compound; symmetry; case; functional; result
rhombohedral ordered Mg₀.₄Zn₀.₆Se₀.₈Te₀.₂; R3m, rhombohedral; (11-20) facet, 4.1 Å thick film; SOGGA; surface ionization potential (IP) 5.74 eV
Hf2NbGe6; C222; -; r2SCAN; volume per atom 17.1 Å^3/atom
rhombohedral GeSbTe₃; R3m, rhombohedral; -; r2SCAN+rVV10; volume per atom 30.1 Å^3/atom
A15 PtNb₃; -; -; PBEsol + SOC; maximum phonon energy 36 meV